Computed values

Task: estimate the r²SCAN result for NiTaB (Cmcm, #63) (at 2 GPa).
Answer: average volume per atom 10.9 Å³/atom

Q: What does r²SCAN give for CrNiAs2 (Pnnm)?
A: The 3d-projected electron count per Cr site in the occupied bands is 5.0, the E_F-referenced center of mass of the occupied Cr 3d partial DOS is -2.34 eV, the 3d-projected electron count per Ni site in the occupied bands is 8.8, the E_F-referenced center of mass of the occupied Ni 3d partial DOS is -2.24 eV, the 4s-projected electron count per As site in the occupied bands is 1.7 and the E_F-referenced center of mass of the occupied As 4s partial DOS is -11.52 eV.

Q: What does r2SCAN+rVV10 and HSE06 give for C16H12Cl2CoN8 (P-1, #2)?
A: The ε(0) is 3.6.

Task: estimate the r2SCAN shifted to the HSE06 gap result for Sc2P3N7 (P-421m, #113).
Answer: refractive index at 589 nm (E ⊥ c) 2.26 and n_c(589 nm) 2.35

Task: estimate the r2SCAN+rVV10 result for Sc3CsTe5 (C2/m, #12).
Answer: K_0 33 GPa

Task: estimate the r2SCAN with HSE06 band edges result for Ho on Sr's site in SrMg2S3 (P-3m1) (remark: further charges may be stable; 4f levels left out).
Answer: (1+/0) thermodynamic transition level above the valence band edge 3.04 eV and (1+/0) thermodynamic transition level below the conduction band edge 0.49 eV

Task: estimate the MACE-MPA-0 (machine-learned potential) result for a neutral C interstitial in Sc4Ru3Co (I4/mmm) (32-atom cell, from the pure elements).
Answer: defect formation energy -0.08 eV

Task: estimate the r²SCAN result for CaY2Pd (P4/mmm).
Answer: Fermi-level DOS projected onto Ca 3d orbitals (per eV per Ca atom) 0.56, Fermi-level DOS projected onto Y 4d orbitals (per eV per Y atom) 0.97 and Fermi-level DOS projected onto Pd 4d orbitals (per eV per Pd atom) 0.21

Task: estimate the r²SCAN result for strontium stannate (P4/mbm, #127).
Answer: shear modulus G 94.3 GPa, Young's modulus E 237 GPa, Poisson's ratio 0.26, mass per unit volume 6.36 g/cm^3, hydrostatic bulk modulus 162 GPa and universal anisotropic index 0.04
In experiments on SrSnO3 (orthorhombic, Pnma), the density is 6.56 g/cm³ (powder, X-ray density).

Task: estimate the r²SCAN result for Zn9Ni3Zr (C2/m, #12).
Answer: Fermi-level DOS projected onto Zr 4d orbitals (per eV per Zr atom) 1.28, Fermi-level DOS projected onto Ni 3d orbitals (per eV per Ni atom) 0.46 and Fermi-level DOS projected onto Zn 3d orbitals (per eV per Zn atom) 0.009

Task: estimate the r²SCAN result for the (111) DyTbC4 surface (C2/m, #12).
Answer: r2SCAN-calculated energy of nondissociative adsorption of N2 -0.33 eV

Task: estimate the r²SCAN result for MnY3Ca3S8 (R-3m, #166).
Answer: maximum sphere-projected spin moment 4.42 Bohr magnetons

Q: What does r²SCAN give for BiSe2 (C2/m)?
A: The r2SCAN gap without SOC is 0.96 eV.

Task: estimate the mTASK result for Bi substituting for Se (site 2 of 2) in RbSe (P31m) (1 in 18).
Answer: total spin moment m_s of the cell 1.003 Bohr magnetons and maximum spin magnetic moment on a single atom 0.344 Bohr magnetons

Task: estimate the PBEsol+DMFT result for the (010) RuTi2 surface (Cmcm, #63) (6.6 Å film).
Answer: largest local d moment surviving at long times in the paramagnet 0.322 Bohr magnetons, largest instantaneous d-electron local moment 1.640 Bohr magnetons and mass enhancement m*/m 1.241

Task: estimate the r2SCAN with HSE06 band edges result for a F vacancy (VF) in TiBa2OF6 (Cc, #9) (site 4a at 0.32 0.46 0.05) (remark: further charges may be stable; Its formation energy is below zero at every Fermi level, so either the crystal takes up this defect in bulk, or a competing phase that would limit it isn't listed).
Answer: zero-phonon energy for hole capture at a centre of charge 0 4.20 eV, Franck-Condon shift d_FC for capture of a hole by a center of charge 0 1.30 eV, mean phonon energy ħω for hole capture at q = 0 70 meV, lower bound on the Huang–Rhys factor S for hole capture in charge state 0 18.5, crossing-point barrier for nonradiative multiphonon hole capture by the center in charge state 0 1.61 eV and emission peak energy for radiative hole capture in charge state 0 2.90 eV

Task: estimate the r²SCAN result for NbCu2BaN3 (P21/m, #11) (no spin).
Answer: average volume per atom 14.3 Å³/atom

Task: estimate the MACE-MPA-0 (machine-learned potential) result for SnCdNa2O4 (I-4, #82).
Answer: lowest optical phonon frequency at Γ (imaginary shown as negative) 113.3 cm⁻¹

Q: What does r²SCAN give for beta-tungsten diphosphide?
A: The L* value is 75, the CIE a* is -3, the b* is 3 and the colour coordinate C* (CIELAB) is 4.

Task: estimate the r²SCAN result for CaScRh2 (P4/mmm).
Answer: 3d-projected electron count per Sc site in the occupied bands 1.7, E_F-referenced center of mass of the occupied Sc 3d partial DOS -2.37 eV, 4d-projected electron count per Rh site in the occupied bands 8.7 and E_F-referenced center of mass of the occupied Rh 4d partial DOS -2.10 eV

Task: estimate the r2SCAN+rVV10 result for MoInS2 (R-3m, #166).
Answer: enthalpy of formation -0.71 eV/atom

Task: estimate the r²SCAN result for CaLiOCl (P63mc, #186).
Answer: avg. Bader charge (Li) 0.89 e, avg. Bader charge (Ca) 1.55 e, avg. Bader charge (O) -1.55 e and avg. Bader charge (Cl) -0.89 e

Task: estimate the r²SCAN result for MgCoAl3 (Pnma).
Answer: unscreened Drude ħω_p 3.96 eV, lowest principal unscreened plasma frequency 3.44 eV, lowest plasmon energy 15.88 eV, −ε′/ε″ (633 nm) 0.06, solar energy absorption of an opaque layer 36 % and luminous transmittance T_lum for a 10 nm thin film 19 %

Q: What does r²SCAN give for In8Ag3La3 (Immm, #71)?
A: The absorptive part of the interband relative permittivity at 3 eV is 16 and the absorptive part of the interband relative permittivity at 5 eV is 5.7.